First-principles data

Q: What does r2SCAN+rVV10 give for RbNdSe2 (space group R-3m) (remark: without LO-TO splitting)?
A: The top zone-centre optical mode is 172 cm^-1.

Q: What does r2SCAN+rVV10 give for AgGeSb2 (space group Pm) (no spin)?
A: The formation energy per atom is 0.1 eV/atom.

Q: What does r2SCAN+rVV10 give for ZnSnF4 (space group P-1)?
A: The ρ_calc is 5.47 g cm⁻³, the formation energy with respect to competing phases is 13 meV/atom and the E_coh per atom is 3.97 eV/atom.

Task: estimate the GGA-PBEsol result for neutral antisite aluminum on the nickel sublattice (site 1 of 3) in CoNi3Al2 (space group P4mm) (24 atoms per supercell) (remark: doubtful).
Answer: total magnetic moment per cell 1.931 Bohr magnetons

Task: estimate the r2SCAN+rVV10 with HSE06 band edges result for orthorhombic PtO2(100) on rock-salt TbN(100) (remark: 4f levels left out).
Answer: hole barrier from PtO2 into TbN -0.954 eV and electron barrier from TbN into PtO2 0.430 eV

Task: estimate the r²SCAN result for La2Au3Si (space group Fmmm).
Answer: formation energy per atom -0.9 eV/atom

Q: What does MS-B86bl give for Sc2SiS (space group Cmcm)?
A: The electronic density of states near the Fermi level (within about 0.4 eV) is 0.481 states/eV per atom.

Q: What does r²SCAN give for LaSbO4 (space group I41/a)?
A: The number of 5p electrons per antimony atom in filled states is 1.1, the centroid of the occupied Sb 5p PDOS (E_VBM = 0) is -3.51 eV, the number of 2p electrons per oxygen atom in filled states is 4.9 and the centroid of the occupied O 2p PDOS (E_VBM = 0) is -1.61 eV.

Q: What does r²SCAN give for Hf2AlGe3 (space group Amm2)?
A: The Im ε_inter at ħω = 3 eV is 22 and the Im ε_inter at ħω = 5 eV is 14.

Task: estimate the r²SCAN result for Zr3FeAl3Ge2 (space group P-62m).
Answer: number of 4d electrons per zirconium atom in filled states 3.2, occupied Zr 4d band center relative to the Fermi level -2.52 eV, number of 3d electrons per iron atom in filled states 7.0, occupied Fe 3d band center relative to the Fermi level -1.90 eV, number of 3p electrons per aluminum atom in filled states 2.2 and occupied Al 3p band center relative to the Fermi level -3.90 eV

Q: What does r2SCAN+rVV10 give for monoclinic V2O5(001) on top of tetragonal Sr3SiO5(101)?
A: The ideal work of separation is 0.69 J/m², the minimum interfacial distance is 2.36 Å and the interface dipole is 2.11 eV.

Q: What does r²SCAN give for MoO2(101) surface (space group Pnma)?
A: The surface energy σ is 1.4 J/m².